DFT results

formula & symmetry & system & method & result \\
\hline
Sr2Si5N8 & Pmn21 & (100) surface & r²SCAN+rVV10 & surface energy per unit area 2.2 J/m² \\
triclinic CuY$_2$Ge$_4$O$_{12}$ & #2 & - & r²SCAN+U & V$_{zz}$ at the Y nucleus -7.88 ×10²¹ V/m²; Y quadrupolar asymmetry parameter η$_Q$ 0.86; V$_{zz}$ at the Cu nucleus -15.2 ×10²¹ V/m²; Cu quadrupolar asymmetry parameter η$_Q$ 0.02; magnitude of e²qQ/h at the Cu site 80.7 MHz; Cu NQR frequency ν$_{NQR}$ (highest line) 40.3 MHz \\
orthorhombic Ag$_2$SiS$_2$Se & #44 & - & GGA-PBEsol & m$_e$* 0.12 m_e \\
SbAt3Br2Cl6 & P-1 & - & r²SCAN+rVV10 & Br 4p-band center vs. VBM (occupied states) -2.09 eV; Cl 3p orbital occupancy per atom 5.4; Cl 3p-band center vs. VBM (occupied states) -2.92 eV \\
trigonal Mg$_5$BaAs$_4$ & #164 & - & HSE06 & computed E$_{gap}$ 1.4 eV \\
B2 VRu & Pm-3m & - & LDA & bulk elastic modulus 288 GPa \\
tetragonal Sc$_4$O$_5$ & #87 & - & r²SCAN+D3(BJ)-ATM & density of states N(E) averaged over approximately E$_F$ ± 0.4 eV 0.306 states/eV per atom \\
monoclinic Ti$_2$AlRbO$_6$ & #15 & - & r²SCAN & m$_e$* 5.10 m_e \\
monoclinic Ni$_2$PdCoFe$_2$ & #12 & - & PBEsol+DMFT & largest paramagnetic-state d-shell local moment at long times 2.155 Bohr magnetons; largest instantaneous d-shell magnetic moment 2.555 Bohr magnetons \\
monoclinic SnSbF$_5$ & #9 & - & r²SCAN & bulk/shear modulus ratio 1.47; longitudinal wave velocity 2.42 km s⁻¹; shear wave velocity 1.44 km s⁻¹; average elastic wave velocity v$_m$ 1.60 km s⁻¹; Debye temperature 185 K; theoretical minimum κ$_L$ 0.45 W/m-K \\
TlIn18Sb5S36 & Pm & - & HSEsol & net magnetization 0.0 μB/atom \\
NbPdPt2 & Pmmn & - & r²SCAN & Nb 4d orbital occupancy per atom 4.1; occupied Nb 4d band center relative to the Fermi level -3.33 eV; Pd 4d orbital occupancy per atom 9.2; occupied Pd 4d band center relative to the Fermi level -3.45 eV; Pt 5d orbital occupancy per atom 8.9; occupied Pt 5d band center relative to the Fermi level -3.82 eV \\